Calculated properties

We ran hybrid DFT (HSE06) on Ba₂CaB₂S₆ (space group C2/m, No. 12) and found that its calculated minimum direct band gap is 3.17 eV and its calculated E_gap with SO coupling is 3.15 eV. When Zr2Pt2GePb (space group R3m) is calculated with SevenNet-0 (machine-learned potential), the C44 is 21.15 GPa, the Hill-averaged Poisson ratio is 0.419, the polycrystalline P-wave velocity is 3.684 km s⁻¹, the shear sound speed (polycrystalline) is 1.374 km s⁻¹ and the elastic Debye temperature θD is 166.8 K. When the tetragonal CrO₂ (101)/hexagonal BeO (101̄0) contact is calculated with r2SCAN+rVV10 with HSE06 band edges (remark: this method failed a lab check: a barrier's change between two metals on one substrate), the Schottky barrier Φn is 7.79 eV and the Schottky barrier Φp is 1.81 eV. When Y4AlSe2S (space group P2/m) is calculated with DFT (r2SCAN), the average atomic basin volume of yttrium from Bader analysis is 16.7 Å3, the average atomic basin volume of aluminum from Bader analysis is 34.0 Å3, the average atomic basin volume of selenium from Bader analysis is 32.1 Å3 and the average atomic basin volume of sulfur from Bader analysis is 28.8 Å3. We ran DFT (r2SCAN) on UNiP₂ (space group P4/nmm, No. 129) (biaxially strained by +0.5% in the (001) plane) and found that its calculated bandgap is 0.00 eV. When Ba₈CuSi₁₆ (space group Pm, No. 6) is calculated with DFT (r2SCAN) (remark: metallic, and in good metals electrons carry most of the heat), the Pugh's ratio B/G is 1.88, the longitudinal sound velocity is 3.98 km s⁻¹, the speed of sound (transverse waves) is 2.22 km s⁻¹, the Debye sound velocity vD is 2.47 km s⁻¹, the θ_Debye is 240 K and the minimum phonon thermal conductivity is 0.50 W/mK. When Cd₃PbSe₂Te₂ (space group Fmm2, No. 42) is calculated with DFT (r2SCAN), the volume per atom is 34.2 Å3/atom. We ran PBEsol+DMFT at 600 K with a fixed double counting, paramagnetic on Co₄Ni₈Zn₃Ga (space group Pm3̄m, No. 221) and found that its band gap of the paramagnetic state from DMFT is 0.0 eV, its largest instantaneous local magnetic moment along one axis from DMFT is 1.89 Bohr magnetons and its largest persistent on-site moment along one axis in the paramagnetic DMFT solution is 1.70 Bohr magnetons. When Fm-3m LaN(100) on C2/c SrSiO3(100) is calculated with r2SCAN+rVV10 with HSE06 band edges, the VBM of LaN relative to SrSiO₃ is 4.62 eV and the CBM of LaN relative to SrSiO₃ is -1.20 eV. We ran hybrid DFT (HSE06) on TlLuS2 (space group R-3m) and found that its calculated bandgap is 1.75 eV. When BaNpVO₆ (space group P312, No. 149) is calculated with r2SCAN+U, the magnitude of ms(Np) with SOC is 1.10 Bohr magnetons, the magnitude of ms(V) with SOC is 0.75 Bohr magnetons and the total spin magnetic moment with spin-orbit coupling is 1.93 μB per formula unit. We ran DFT (r2SCAN) on Al₂PbZrO₆ (space group R3, No. 146) and found that its E_form is -2.91 eV/atom.